DFT results

When HfN4V2Zr [P4/mmm] is calculated with MACE-MPA-0 (machine-learned potential), the Voigt–Reuss–Hill shear modulus is 102.5 GPa, the modulus of elasticity (Hill average) is 268.3 GPa, the elastic stiffness coefficient c11 is 384.2 GPa, the elastic stiffness coefficient c12 is 176.2 GPa, the elastic stiffness coefficient c13 is 145.8 GPa and the elastic stiffness coefficient c33 is 405.9 GPa.
When L12 AuCu3 [Pm-3m] is calculated with DFT-LDA (remark: doubtful), the mean Fermi velocity ⟨vF⟩ is 8.381 10⁵ m/s.
We ran GGA-PBE on AlBP2 [P-4m2] and found that its calculated energy band gap is 0.71 eV.
We ran GGA-PBEsol on an I substitutional on S in a sheet of HfSSe (x_I = 8.33%) (remark: doubtful) and found that its workfunction is 4.93 eV.
We ran r²SCAN+rVV10 on InGa(BO3)2 [P312] and found that its magnetic moment is 0.00 μB per atom.
When Sr3NBi [Pm-3m] is calculated with PET-OMAD-S (machine-learned potential), the atomic volume is 27.6 Å3/atom.
When KO2Sc [R-3m] is calculated with HSE, the calculated energy band gap is 5.37 eV.
When PaUCo2 [P213] is calculated with r²SCAN, the electron velocity at the Fermi level is 1.98 10⁵ m/s.
We ran r²SCAN+rVV10 on CsKBr2 [Fm-3m] and found that its calculated energy band gap is 4.93 eV.
When Sr2Bi2S5 [P-3m1] is calculated with DD-RSH-CAM with spin-orbit coupling, the calculated energy band gap is 1.42 eV.
We ran PBE0 on CLi [Immm] and found that its calculated lowest direct bandgap is 5.313 eV.
We ran r²SCAN+U+rVV10 fit to orders, mean field on Cl4FeNa [P212121] and found that its mean-field Néel temperature T_N from energy mapping is 17 K.